Computed values

Within r2SCAN, LaIr₄Ge₃P₉ (R3, rhombohedral) (temperature: 300) is found to have a lattice thermal conductivity along c at 300 K by the Boltzmann equation in r2SCAN of 18.55 W/(m K). K₂NaAgAl₄S₈ (P2₁2₁2₁, orthorhombic) (temperature: 300) was studied in r2SCAN+rVV10, where its lattice thermal conductivity along c at 300 K by the Boltzmann equation in r2SCAN equals 0.81 W/(m K). MgAl₂SiAs₄ (P4̄2m, tetragonal) (temperature: 300) was studied in r2SCAN, where its lattice thermal conductivity along c at 300 K by the Boltzmann equation in r2SCAN equals 40.30 W/(m K). Within r2SCAN+D4, ordered WSe₀.₅S₁.₅ (P6̄m2, hexagonal) (temperature: 300) is found to have a lattice thermal conductivity along c at 300 K by the Boltzmann equation in r2SCAN of 0.99 W/(m K).